formula	symmetry	theory	result
strontium scandate	Cmcm	PBE0	cell volume V 350.8 Å³; number of atoms in the cell 28; volume per atom 12.53 Å³
HfThCl8 (hafnium thorium chloride)	I-4m2	r2SCAN	cell volume V 505.2 Å³; number of atoms in the cell 20